Simulation summary

[DFT (r2SCAN)] triclinic Ni7CoFe4 (space group P-1, no. 2): unit-cell volume = 132.1 Å³, number of atoms in the cell = 12
[PET-MAD-S 1.6 (machine-learned potential)] rock-salt ZrN (space group Fm-3m): cell volume V = 97.31 Å³, number of formula units Z = 4
[DFT-PBEsol] tetragonal TlScTe2 (space group I4/mcm, no. 140): unit-cell volume = 507.7 Å³, number of formula units Z = 4
[DFT-PBEsol] cubic V3TiC4 (space group Pm-3m, no. 221): cell volume = 72.01 Å³, number of atoms in the cell = 8
[DFT (r2SCAN)] triclinic RhHg3Ag8Ge4Te8S8 (space group P1, no. 1): unit cell volume = 852.2 Å³, number of atoms in the cell = 32
[DFT (r2SCAN)] Zn5S2SeTe2 (space group R3m): cell volume V (hexagonal axes) = 710.8 Å³, number of formula units Z = 3
[PET-OMat-S (machine-learned potential)] tetragonal rubidium uranate (space group I4/mmm, no. 139): unit-cell volume (Z = 2) = 272.9 Å³
[vdW-DF3-opt2] tetragonal krypton dichloride (space group P42/mnm, no. 136): volume of the unit cell (Z = 2) = 246.8 Å³
[hybrid DFT (HSE06)] C15 Rh2Sm: volume of the unit cell = 426.7 Å³, number of atoms in the cell = 24
[rev-vdW-DF2] monoclinic yttrium carbodiimide (space group C2/m, no. 12): unit cell volume = 279.0 Å³, number of formula units Z = 2, volume per atom = 12.68 Å³
[r²SCAN+rVV10] tetragonal ordered TlAl0.5Ga0.5Se2 (space group I-42m, no. 121): cell volume V = 415.0 Å³, number of atoms in the cell = 16
[hybrid DFT (HSE06)] Ta3Mo (space group Immm): cell volume V (8 atoms) = 139.0 Å³, volume per atom = 17.37 Å³
[SevenNet-0 (machine-learned potential)] orthorhombic Zr2SnBaO6 (space group Pmm2, no. 25): volume of the conventional unit cell (10 atoms) = 153.7 Å³
[r²SCAN+rVV10] PtSiSb2 (space group Cmc21): volume of the unit cell = 3515 Å³, number of atoms in the cell = 160, volume per atom = 21.97 Å³
[DFT-PBEsol] cubic GaCu3 (space group Pm-3m, no. 221): cell volume V = 48.06 Å³, number of atoms in the cell = 4
[DFT (r2SCAN)] CsK3MgI6 (space group R-3c): volume of the unit cell (hexagonal axes) = 2926 Å³, number of atoms in the cell = 66
[DFT-PBEsol] monoclinic Al2GaAsSb2 (space group Cm, no. 8): unit cell volume (12 atoms) = 322.3 Å³, volume per atom = 26.86 Å³
[DFT (r2SCAN)] BaAg2Si2 (space group I4/mmm): unit cell volume = 217.7 Å³, number of atoms in the cell = 10, volume per atom = 21.77 Å³
[r²SCAN+U] tetragonal Ni3K4F10 (space group I4/mmm, no. 139): cell volume (34 atoms) = 468.5 Å³, volume per atom = 13.78 Å³
[r²SCAN+U] hafnon (hafnium silicate): cell volume = 258.7 Å³, number of atoms in the cell = 24
[DFT (r2SCAN)] hexagonal CrHf6Te2 (space group P-62m, no. 189): unit-cell volume = 187.6 Å³, number of atoms in the cell = 9, volume per atom = 20.84 Å³
[DFT (r2SCAN)] orthorhombic AlZnRbF6 (space group Imma, no. 74): unit-cell volume = 504.0 Å³, number of formula units Z = 4
[DFT (r2SCAN)] monoclinic Ag2Ba4N (space group P21/m, no. 11): unit cell volume = 562.8 Å³, number of formula units Z = 2, volume per atom = 40.20 Å³
[DFT (r2SCAN)] monoclinic PbSr2SbO6 (space group P21/c, no. 14): unit cell volume (Z = 2) = 290.8 Å³